First-principles data

* Ca₆Si₆O₁₇(OH)₂ xonotlite [P1̄]: r2SCAN E_form -3.07 eV per atom [experiment: Ca6Si6O17(OH)2 (phase not stated): formation enthalpy -10025 kJ/mol (298 K)]